r²SCAN run on orthorhombic SmTiCo11 (space group Imm2) finished: crystallographic density D_x = 8.62 g/cc, formation energy with respect to competing phases = 9 meV atom⁻¹, DOS(E_F) = 0.73 per eV per atom
r2SCAN+rVV10 run on Cd4TeSe3 (space group I-42m) finished: crystallographic density D_x = 5.66 g/cc, formation energy with respect to competing phases = 8 meV atom⁻¹, atomisation energy per atom = 2.66 eV/atom
r²SCAN run on orthorhombic La2Ga3 (space group Cmcm) finished: crystallographic density D_x = 6.31 g/cc, formation energy with respect to competing phases = -1 meV atom⁻¹, atomisation energy per atom = 4.05 eV/atom, DOS(E_F) = 0.47 per eV per atom
vdW-DF-cx run on SrZn2Sb2 (space group P-3m1) finished: crystallographic density D_x = 5.77 g/cc, formation energy with respect to competing phases = 4 meV atom⁻¹, DOS(E_F) = 0.04 per eV per atom
r2SCAN+U run on orthorhombic MgFe2F6 (space group Pnnm) finished: crystallographic density D_x = 3.69 g/cc
r²SCAN run on tetragonal Mg2Ta2Ru3 (space group I4/mmm) finished: crystallographic density D_x = 10.33 g/cc, formation energy with respect to competing phases = -12 meV atom⁻¹, atomisation energy per atom = 5.88 eV/atom, DOS(E_F) = 0.09 per eV per atom
r²SCAN run on rhombohedral Fe4Si (space group R-3m) finished: crystallographic density D_x = 7.35 g/cc, formation energy with respect to competing phases = -8 meV atom⁻¹, atomisation energy per atom = 4.85 eV/atom, DOS(E_F) = 0.47 per eV per atom
r²SCAN run on tetragonal Mn6FeCo (space group P4/mmm) finished: crystallographic density D_x = 7.24 g/cc
r2SCAN+rVV10 run on amorphous Ta82Zr12Ti6 oxide (remark: a learned potential made the glass) finished: dens. = 6.958 g/cc, elastic modulus (E) = 92.252 GPa, mean number of nearest neighbours around a cation = 5.676, bond length averaged over all bonds = 1.973 Å, E_form = -3.098 eV/atom
r2SCAN+rVV10 run on Ga4SnSb2Te (space group P-4m2) finished: crystallographic density D_x = 5.46 g/cc, atomisation energy per atom = 3.09 eV/atom, DOS(E_F) = 0.041 per eV per atom
r²SCAN run on orthorhombic HfZr3N (space group Pmn21) finished: crystallographic density D_x = 8.06 g/cc, formation energy with respect to competing phases = 17 meV atom⁻¹, atomisation energy per atom = 6.47 eV/atom, DOS(E_F) = 0.61 per eV per atom
r2SCAN+rVV10 run on Hf2Sb3Te (space group Pnnm) finished: crystallographic density D_x = 9.70 g/cc, formation energy with respect to competing phases = 112 meV atom⁻¹, atomisation energy per atom = 4.56 eV/atom, DOS(E_F) = 0.37 per eV per atom
r²SCAN run on cubic Co21B6Sb2 (space group Fm-3m) finished: crystallographic density D_x = 8.87 g/cc, formation energy with respect to competing phases = 49 meV atom⁻¹, atomisation energy per atom = 4.96 eV/atom, DOS(E_F) = 0.88 per eV per atom
r²SCAN run on tetragonal Fe4Ni3 (space group I4/mmm) (remark: elastically unstable) finished: crystallographic density D_x = 8.29 g/cc
r²SCAN run on cubic NaBaAlH6 (space group F-43m) finished: crystallographic density D_x = 2.83 g/cc, formation energy with respect to competing phases = 4 meV atom⁻¹, atomisation energy per atom = 2.71 eV/atom
a learned potential run on amorphous Al0.65Si0.35OxNy (N/(N+O) = 0.12) finished: dens. = 2.752 g/cc, number density (ρ_N) = 81.797 atoms/nm³, mean cation co-ordination number = 4.246
r²SCAN run on NbFeB2 (space group Pnma) finished: crystallographic density D_x = 7.22 g/cc, formation energy with respect to competing phases = 12 meV atom⁻¹, atomisation energy per atom = 6.46 eV/atom, DOS(E_F) = 0.21 per eV per atom
r²SCAN run on monoclinic MnZrGeN3 (space group Pm) finished: crystallographic density D_x = 6.04 g/cc, formation energy with respect to competing phases = 85 meV atom⁻¹, atomisation energy per atom = 5.39 eV/atom, DOS(E_F) = 0.10 per eV per atom
r2SCAN+rVV10 run on orthorhombic (SF3)(BF4) (space group Cmc21) finished: crystallographic density D_x = 2.21 g/cc, formation energy with respect to competing phases = 19 meV atom⁻¹, atomisation energy per atom = 4.06 eV/atom
LDA run on monoclinic HfZr2O (space group C2/c) finished: crystallographic density D_x = 9.34 g/cc, formation energy with respect to competing phases = 6 meV atom⁻¹, DOS(E_F) = 0.36 per eV per atom
r2SCAN+rVV10 run on monoclinic MgAu2F8 (space group C2/m) finished: crystallographic density D_x = 6.42 g/cc
r²SCAN run on hexagonal BaAl2O4 (space group P6322) finished: crystallographic density D_x = 4.07 g/cc, formation energy with respect to competing phases = -20 meV atom⁻¹, atomisation energy per atom = 6.26 eV/atom; vs observed: BaAl2O4 (P63): density = 3.99 g/cm³
LDA run on NbCo2 (space group Fd-3m) finished: crystallographic density D_x = 9.79 g/cc, formation energy with respect to competing phases = 24 meV atom⁻¹, DOS(E_F) = 1.42 per eV per atom
r²SCAN run on tetragonal Ca4O3 (space group P4/mmm) finished: crystallographic density D_x = 2.98 g/cc, formation energy with respect to competing phases = 111 meV atom⁻¹, atomisation energy per atom = 5.06 eV/atom